DFT results

Mg4Au2In5 [#10] / r2SCAN meta-GGA / resistivity–mean free path product along the worst axis: 15.1 ×10⁻¹⁶ Ω m²
PdPt9Sb2 [#123] / r2SCAN meta-GGA / resistivity–mean free path product along the worst axis: 23.7 ×10⁻¹⁶ Ω m²